CdCrIO<sub>6</sub> [P312]
functional: DFT (r2SCAN)
remark: not the ground state
unit-cell volume: 109.1 Å³
number of formula units Z: 1

FeMg<sub>3</sub>O<sub>8</sub>Si<sub>2</sub> [Pmc2<sub>1</sub>]
functional: SevenNet-0 (machine-learned potential)
volume of the unit cell (Z = 2): 305.0 Å³

AsLaPd [P-6m2]
functional: sX-LDA
unit-cell volume (3 atoms): 64.48 Å³

MgSn5Se6 [C2/m]
functional: MACE-MPA-0 (machine-learned potential)
cell volume (24 atoms): 643.6 Å³
volume per atom: 26.82 Å³

La<sub>2</sub>PSe [R-3m]
functional: PET-OMAD-S (machine-learned potential)
volume of the conventional unit cell (hexagonal axes): 327.0 Å³
number of formula units Z: 3

F<sub>9</sub>Na<sub>2</sub>Ni<sub>2</sub> [R3]
functional: r²SCAN+U
unit cell volume (hexagonal axes, 39 atoms): 461.4 Å³

GeSb<sub>2</sub>Se<sub>2</sub>Te<sub>2</sub> [Imm2]
functional: PET-OMAD-S (machine-learned potential)
unit cell volume (Z = 2): 398.4 Å³

YAlS3 [R32]
functional: MACE-MPA-0+D3(BJ) (machine-learned potential)
volume of the conventional unit cell (hexagonal axes, 30 atoms): 617.1 Å³
volume per atom: 20.57 Å³

AlTi [P4/nmm]
functional: DFT-PBEsol
cell volume V (4 atoms): 64.39 Å³
volume per atom: 16.10 Å³

B1 PbTe
functional: DFT (r2SCAN)
cell volume: 279.1 Å³
number of atoms in the cell: 8

HfNNb<sub>2</sub> [P4/nmm]
functional: HSE12s
unit cell volume (Z = 2): 119.9 Å³

CdO<sub>6</sub>RuSr<sub>2</sub> [C2/m]
functional: DFT (r2SCAN)
unit cell volume: 268.6 Å³
number of atoms in the cell: 20

Al<sub>6</sub>GaN<sub>8</sub>Sc [P3m1]
functional: MACE-MPA-0+D3(BJ) (machine-learned potential)
unit cell volume: 176.0 Å³
number of atoms in the cell: 16

Cu<sub>4</sub>PdSn [F-43m]
functional: r²SCAN-L
volume of the conventional unit cell (Z = 4): 336.2 Å³
volume per atom: 14.01 Å³

AsNbSi [P4/nmm]
functional: MACE-MPA-0 (machine-learned potential)
unit cell volume: 98.64 Å³
number of formula units Z: 2
volume per atom: 16.44 Å³

Li3Sb [Pm-3n]
functional: DFT (r2SCAN)
cell volume: 143.6 Å³
number of atoms in the cell: 8
volume per atom: 17.95 Å³

Li<sub>2</sub>S [P6<sub>3</sub>/mmc]
functional: DFT (r2SCAN)
unit cell volume (6 atoms): 94.64 Å³

Na<sub>4</sub>S<sub>5</sub>Zn<sub>3</sub> [Pnma]
functional: DFT (r2SCAN)
volume of the unit cell: 946.6 Å³
number of formula units Z: 4
volume per atom: 19.72 Å³

CsFeHfF7 [Cmcm]
functional: PBE+U
unit cell volume (40 atoms): 638.0 Å³

βI-CoLi<sub>2</sub>O<sub>4</sub>Si
functional: r²SCAN+U
unit cell volume: 328.3 Å³
number of formula units Z: 4

Cl<sub>5</sub>P [P-43m]
functional: rev-vdW-DF2
unit-cell volume: 178.1 Å³
number of atoms in the cell: 6

As<sub>2</sub>BaCa<sub>2</sub>OSr [I4mm]
functional: DFT (r2SCAN)
unit cell volume (14 atoms): 362.8 Å³

Bi<sub>2</sub>KLiO<sub>6</sub> [R32]
functional: SevenNet-0+D3(BJ) (machine-learned potential)
cell volume V (hexagonal axes): 416.7 Å³
number of atoms in the cell: 30

InPrPt<sub>4</sub> [F-43m]
functional: MACE-MPA-0 (machine-learned potential)
volume of the unit cell: 461.2 Å³
number of atoms in the cell: 24